Simulation summary

## Al$_{2}$Ga$_{3}$ScN$_{6}$ (space group P$\bar{4}$m2)
GGA-PBEsol results
volume of the unit cell (Z = 1): 138.2 Å³
volume per atom: 11.51 Å³

## MoSe$_{2}$ (space group C2/m)
LDA results
unit cell volume (12 atoms): 236.8 Å³

## wurtzite CuI
AM05 results
volume of the unit cell: 105.7 Å³
number of formula units Z: 2
volume per atom: 26.41 Å³

## LiVO$_{4}$H$_{2}$ (space group P2$_{1}$)
r²SCAN results
unit cell volume: 213.3 Å³
number of formula units Z: 2

## TiSiTe3 (space group R-3)
r²SCAN+rVV10 results
unit cell volume (hexagonal axes, Z = 6): 858.9 Å³

## Sn$_{2}$InAgBa (space group Imm2)
PET-MAD-S 1.6 (machine-learned potential) results
unit cell volume: 288.4 Å³
number of formula units Z: 2

## Al$_{4}$Rh$_{2}$LaCa (space group P2$_{1}$/m)
GGA-PBEsol results
volume of the conventional unit cell: 311.4 Å³
number of atoms in the cell: 16

## PdCoGeSi (space group Pm)
GGA-PBEsol results
conventional cell volume (Z = 2): 108.8 Å³

## Ga$_{3}$In$_{2}$P$_{3}$S$_{3}$ (space group Pmm2)
r²SCAN results
unit cell volume (Z = 1): 255.1 Å³
volume per atom: 23.19 Å³

## GaZn$_{2}$Sc (space group Cmcm)
r²SCAN results
unit-cell volume: 541.4 Å³
number of formula units Z: 8
volume per atom: 16.92 Å³

## NiAs-type CrSb (space group P6$_{3}$/mmc)
PET-OMat-S (machine-learned potential) results
cell volume: 82.05 Å³
number of atoms in the cell: 4

## NbWSSe3 (space group P3m1)
GFN1-xTB (tight binding) results
remark: doubtful: it relaxed to a cell whose proportions differ from the given one's by over 8%
conventional cell volume (6 atoms): 107.0 Å³
volume per atom: 17.84 Å³

## GeSi$_{3}$C$_{4}$ (space group P3m1)
PET-OMat-S+D3(BJ) (machine-learned potential) results
unit cell volume: 85.33 Å³
number of formula units Z: 1
volume per atom: 10.67 Å³

## Bi$_{5}$Ta$_{3}$In (space group P6/mmm)
PET-OMat-S (machine-learned potential) results
unit cell volume (Z = 1): 261.9 Å³

## InPtNb (space group F$\bar{4}$3m)
PET-OMat-S (machine-learned potential) results
conventional cell volume: 248.3 Å³
number of formula units Z: 4

## Tl$_{2}$Te$_{5}$ (space group I4/m)
r²SCAN+rVV10 results
unit cell volume: 491.4 Å³
number of formula units Z: 2

## TaCuO$_{3}$ (space group C2/m)
r²SCANh results
unit cell volume (40 atoms): 548.4 Å³
volume per atom: 13.71 Å³

## IrBa$_{6}$O$_{2}$ (space group C2/m)
r²SCAN results
unit cell volume (18 atoms): 668.3 Å³

## hexagonal close-packed Sn
SevenNet-0 (machine-learned potential) results
volume of the unit cell (2 atoms): 55.93 Å³

## Al$_{4}$Cu$_{4}$PSe$_{6}$I (space group F$\bar{4}$3m)
r²SCAN+rVV10 results
unit cell volume (64 atoms): 1393 Å³

## GaPd$_{2}$Sc (space group P4/mmm)
HSE12 results
unit cell volume: 64.87 Å³
number of atoms in the cell: 4
volume per atom: 16.22 Å³

## Ge2O3Br2 (space group R-3)
r²SCAN+D4 results
cell volume (hexagonal axes): 1970 Å³
number of formula units Z: 12

## LaRb$_{2}$CsI$_{6}$ (space group R3)
LDA results
unit-cell volume (hexagonal axes): 1492 Å³
number of atoms in the cell: 30

## LaO$_{4}$N (space group Amm2)
r²SCAN results
cell volume: 158.0 Å³
number of atoms in the cell: 12
volume per atom: 13.17 Å³